Simulation summary

compound & symmetry & method & remark & result \\
\hline
Ba$_2$PdO$_3$ & Immm, #71 & HSE06 + spin-orbit coupling & - & undoped Seebeck coefficient with scattering by density of states (900 K) -865 μV/K \\
AgBiSeS & P6$_3$mc, #186 & r2SCAN + spin-orbit coupling & The undoped crystal's own electrons and holes change the coefficient by 10 μV/K or more up to 10¹⁹ per cm³ at 600 K and up to 10²⁰ at 900 K, and the second set's often at heavier doping and lower temperature too. Those values, of which some even have their sign reversed, hang on the gap, and on giving electrons and holes the same relaxation time. r2SCAN usually makes a gap too narrow. HSE06 gives these bands a gap of 0.85 eV & undoped Seebeck coefficient with scattering by density of states (600 K) -458 μV/K; undoped Seebeck coefficient with scattering by density of states (900 K) -298 μV/K \\